Simulation summary

1. Tb2PbTe (space group I41/amd): HSE06 cell volume V 485.8 Å³, number of atoms in the cell 16
2. CdZn4S5 (space group Imm2): PET-OMAD-S (machine-learned potential) unit cell volume (20 atoms) 404.2 Å³
3. Mo4O5 (space group I4/m): PBE (remark: doubtful: the cell's symmetry or starting geometry may have kept it from a lower structure) unit cell volume 200.2 Å³, number of atoms in the cell 18
4. VSeTe (space group P3m1): PBE+D3(BJ) volume of the unit cell 257.7 Å³, number of atoms in the cell 12
5. PdPbF6 (space group R-3): HSE12s+SOC (remark: doubtful: it relaxed to a cell whose proportions differ from the given one's by over 8%) unit cell volume (hexagonal axes, Z = 3) 460.1 Å³
6. Zr5Ge3 (space group P63/mcm): HSE06+D3 unit cell volume (Z = 2) 300.0 Å³
7. SrLa2HfO6 (space group P21/c): LDA unit cell volume 293.0 Å³, number of formula units Z 2
8. Mg6Te5Se (space group C2/m): r2SCAN cell volume V 606.6 Å³, number of atoms in the cell 24
9. MgCdTe2 (space group P4/mmm): HSE06 volume of the conventional unit cell 108.7 Å³, number of formula units Z 1, volume per atom 27.18 Å³
10. ordered SnS1.5Se0.5 (space group P21/m): PET-OMAD-S+D3(BJ) (machine-learned potential) unit cell volume (12 atoms) 260.3 Å³, volume per atom 21.69 Å³
11. HAuO2 (space group Pa-3): PBEsol conventional cell volume 148.5 Å³, number of atoms in the cell 16, volume per atom 9.281 Å³
12. VIr2Pt6 (space group P-31m): r2SCAN cell volume V 133.1 Å³, number of atoms in the cell 9, volume per atom 14.79 Å³
13. Cs2Sn2Se2S3 (space group R3): r²SCAN+rVV10 volume of the unit cell (hexagonal axes) 1901 Å³, number of formula units Z 6
14. BaAlBO4 (space group P21/c): r2SCAN unit cell volume 836.1 Å³, number of atoms in the cell 56, volume per atom 14.93 Å³
15. KGaPH (space group P3m1): LDA volume of the conventional unit cell 74.78 Å³, number of formula units Z 1
16. Mn2Ru4SbAs (space group P4/mmm): MACE-MPA-0 (machine-learned potential) unit-cell volume 115.7 Å³, number of formula units Z 1
17. SrZrO2S (space group P4/mmm): PBE unit cell volume (5 atoms) 90.92 Å³
18. RhAl2 (space group P-62m): PBEsol unit cell volume 128.0 Å³, number of formula units Z 3
19. PdNiSn (space group P4/nmm): SevenNet-l3i5 (machine-learned potential) cell volume V (Z = 2) 97.91 Å³
20. CoFe3N4 (space group Pmm2): r2SCAN unit cell volume 74.57 Å³, number of atoms in the cell 8
21. ZrTa2NbN4 (space group P-6m2): PBEsol cell volume 85.74 Å³, number of atoms in the cell 8, volume per atom 10.72 Å³
22. body-centered cubic Na: PBE unit cell volume 74.18 Å³, number of atoms in the cell 2, volume per atom 37.09 Å³
23. Li3Mn2Cr2O8 (space group P-1): r²SCAN+U cell volume (Z = 1) 140.4 Å³
24. FeAl2F9 (space group P-3m1): r²SCAN+U volume of the conventional unit cell 150.2 Å³, number of formula units Z 1
25. HgGe5Si2SbAs (space group Imm2): r2SCAN unit cell volume 486.4 Å³, number of atoms in the cell 20
26. HfTiFe2Co2Al2 (space group P-4m2): r2SCAN cell volume 101.0 Å³, number of formula units Z 1
27. WIr8Tl (space group Cmcm): r2SCAN cell volume V (80 atoms) 1280 Å³
28. K2Ga2O(PO4)2 (space group P-1): r2SCAN volume of the conventional unit cell 222.8 Å³, number of formula units Z 1, volume per atom 14.85 Å³
29. Al7C (space group P-1): r2SCAN cell volume (80 atoms) 1209 Å³
30. BiO2 (space group I41/amd): r2SCAN volume of the unit cell (12 atoms) 209.9 Å³
31. Ti5Sn2S12 (space group P2/m): PBEsol unit-cell volume (Z = 1) 389.5 Å³
32. Ta2SiO7 (space group P2): r²SCAN+rVV10 unit cell volume (80 atoms) 1023 Å³